Within DFT (r2SCAN), GaAu2Sr (No. 166) is found to have an E_above_hull of 87 meV atom⁻¹, a crystal binding energy relative to isolated atoms of 3.48 eV per atom, a DOS at the Fermi level of 0.40 per eV per atom, an unrenormalised electronic heat capacity coefficient of 3.80 mJ/(mol K²), a ρ of 9.65 g/cc and a ΔEf with SOC of -0.622 eV per atom.
Within DFT (r2SCAN), RuScP (No. 62) is found to have an E_above_hull of 57 meV atom⁻¹, a crystal binding energy relative to isolated atoms of 5.80 eV per atom, a DOS at the Fermi level of 0.33 per eV per atom, an unrenormalised electronic heat capacity coefficient of 2.37 mJ/(mol K²) and a ρ of 6.51 g/cc.
Within DFT (r2SCAN), Ti2ScN2 (No. 71) is found to have an E_above_hull of 49 meV atom⁻¹, a crystal binding energy relative to isolated atoms of 6.29 eV per atom, a DOS at the Fermi level of 0.51 per eV per atom, an unrenormalised electronic heat capacity coefficient of 6.00 mJ/(mol K²) and a ρ of 4.54 g/cc.
Ga8Zn3La3 (No. 12) was studied in DFT (r2SCAN), where its E_above_hull equals 84 meV atom⁻¹, its crystal binding energy relative to isolated atoms equals 3.31 eV per atom, its DOS at the Fermi level equals 0.34 per eV per atom, its unrenormalised electronic heat capacity coefficient equals 11.3 mJ/(mol K²) and its ρ equals 6.89 g/cc.
Within DFT (r2SCAN), SnRhBaGe2 (No. 107) is found to have an E_above_hull of 34 meV atom⁻¹, a crystal binding energy relative to isolated atoms of 4.29 eV per atom, a DOS at the Fermi level of 0.35 per eV per atom, an unrenormalised electronic heat capacity coefficient of 4.05 mJ/(mol K²), a ρ of 7.27 g/cc and a ΔEf with SOC of -0.587 eV per atom.
In2ZnPdRh2Zr3 (No. 38) was studied in DFT (r2SCAN), where its E_above_hull equals 9 meV atom⁻¹, its crystal binding energy relative to isolated atoms equals 4.97 eV per atom, its DOS at the Fermi level equals 0.65 per eV per atom, its unrenormalised electronic heat capacity coefficient equals 13.86 mJ/(mol K²) and its ρ equals 8.85 g/cc.
Within DFT (r2SCAN), Ir4CeB4 (No. 86) is found to have an E_above_hull of 9 meV atom⁻¹, a crystal binding energy relative to isolated atoms of 6.99 eV per atom, a DOS at the Fermi level of 0.40 per eV per atom, an unrenormalised electronic heat capacity coefficient of 8.46 mJ/(mol K²) and a ρ of 13.55 g/cc.
Within r2SCAN+rVV10, Pd2Ba3Sb4 (No. 12) is found to have an E_above_hull of 60 meV atom⁻¹, a crystal binding energy relative to isolated atoms of 3.94 eV per atom, a DOS at the Fermi level of 0.39 per eV per atom, an unrenormalised electronic heat capacity coefficient of 8.28 mJ/(mol K²), a ρ of 6.79 g/cc and a ΔEf with SOC of -0.972 eV per atom.
CrLuB4 (No. 55) was studied in DFT (r2SCAN), where its E_above_hull equals 0.0 meV atom⁻¹, its crystal binding energy relative to isolated atoms equals 6.16 eV per atom, its DOS at the Fermi level equals 0.03 per eV per atom, its unrenormalised electronic heat capacity coefficient equals 0.48 mJ/(mol K²) and its ρ equals 7.95 g/cc.
Within DFT (r2SCAN), Sn4Ga2Mn6Hf (No. 191) is found to have an E_above_hull of 20 meV atom⁻¹, a crystal binding energy relative to isolated atoms of 3.57 eV per atom, a DOS at the Fermi level of 0.49 per eV per atom, an unrenormalised electronic heat capacity coefficient of 15.1 mJ/(mol K²), a ρ of 8.05 g/cc and a ΔEf with SOC of -0.151 eV per atom.
UCCl (C2/m) was studied in r2SCAN+rVV10, where its E_above_hull equals 0.0 meV atom⁻¹, its crystal binding energy relative to isolated atoms equals 6.22 eV per atom, its DOS at the Fermi level equals 0.07 per eV per atom, its unrenormalised electronic heat capacity coefficient equals 0.48 mJ/(mol K²), its ρ equals 7.93 g/cc and its ΔEf with SOC equals -1.214 eV per atom.
Within DFT (r2SCAN), Mg2Au6Al (P42/mnm) is found to have an E_above_hull of 0.0 meV atom⁻¹, a crystal binding energy relative to isolated atoms of 3.50 eV per atom, a DOS at the Fermi level of 0.20 per eV per atom, an unrenormalised electronic heat capacity coefficient of 4.32 mJ/(mol K²), a ρ of 13.67 g/cc and a ΔEf with SOC of -0.451 eV per atom.
Within DFT (r2SCAN), SnNi2Sc5 (No. 140) is found to have an E_above_hull of 31 meV atom⁻¹, a crystal binding energy relative to isolated atoms of 4.56 eV per atom, a DOS at the Fermi level of 1.04 per eV per atom, an unrenormalised electronic heat capacity coefficient of 19.68 mJ/(mol K²), a ρ of 4.76 g/cc and a ΔEf with SOC of -0.475 eV per atom.
AlAuHf4N2 (No. 187) was studied in DFT (r2SCAN), where its E_above_hull equals 72 meV atom⁻¹, its crystal binding energy relative to isolated atoms equals 6.44 eV per atom, its DOS at the Fermi level equals 0.31 per eV per atom, its unrenormalised electronic heat capacity coefficient equals 5.84 mJ/(mol K²), its ρ equals 12.73 g/cc and its ΔEf with SOC equals -1.190 eV per atom.
In3YLa12 (No. 123) was studied in DFT (r2SCAN), where its E_above_hull equals 18 meV atom⁻¹, its crystal binding energy relative to isolated atoms equals 3.93 eV per atom, its DOS at the Fermi level equals 1.18 per eV per atom, its unrenormalised electronic heat capacity coefficient equals 44.5 mJ/(mol K²) and its ρ equals 6.43 g/cc.
Within r2SCAN+rVV10, PdCs5O2Se (No. 123) is found to have an E_above_hull of 26 meV atom⁻¹, a crystal binding energy relative to isolated atoms of 3.00 eV per atom, a DOS at the Fermi level of 0.41 per eV per atom, an unrenormalised electronic heat capacity coefficient of 8.64 mJ/(mol K²) and a ρ of 4.53 g/cc.